Computed values

Compound; Symmetry; Case; Functional; Remark; Result
Ni12CuZn3; P4/mmm; -; r2SCAN; -; magnetic moment on the copper atom 0.05 Bohr magnetons
triclinic MoTe6O6F30; P-1; -; r2SCAN+rVV10; -; "crystal density 4.44 g/cm3; ΔE vs. competing phases 15 meV atom⁻¹; cohesive energy Ec 3.59 eV per atom"
perovskite terbium chromite; -; at T = 600 K; r2SCAN+U; -; "a-axis lattice thermal conductivity 4.7 W/m·K; b-axis lattice thermal conductivity 4.6 W/m·K; c-axis lattice thermal conductivity 4.5 W/m·K"
NdCd(100) [Pm-3m]/Ca2AsI(0001) [R-3m] junction, fit 3; -; -; r2SCAN+rVV10; -; "d_min (film–substrate) 3.16 Å; dipole potential step across the interface -0.733 eV"
orthorhombic Sc2CoCuSn2; Pmc2_1; -; PBEsol; -; "G 41 GPa; Young's modulus (Y) 110 GPa"
MoSi2 on AlGaN2(10-10); -; -; r2SCAN with HSE06 band edges; this method failed its lab check; "electron barrier height 1.42 eV; hole barrier height 2.77 eV"
tetragonal ordered Ta0.5Nb2.5Si2; P4/m; -; r2SCAN; -; atomic volume 15.8 A^3/atom
tetragonal LaYF6; P4_2/m; -; HSE06; -; calculated band-gap energy 9.35 eV